Computed values

Th3AsN3 in R3m, #160 / DFT-HSE06 / cell volume (hexagonal axes, Z = 3) 406.6 Å³ / volume per atom 19.36 Å³
Sr2LuInTe4 in P2/m / PET-OMat-S (machine-learned potential) / cell volume 281.6 Å³ / number of atoms in the cell 8 / volume per atom 35.20 Å³
monoclinic fergusonite-type holmium niobate / DFT-r2SCAN / cell volume (Z = 4) 290.9 Å³
Na3VSSe3 in R3m / DFT-PBEsol / cell volume (hexagonal axes) 1015 Å³ / number of atoms in the cell 24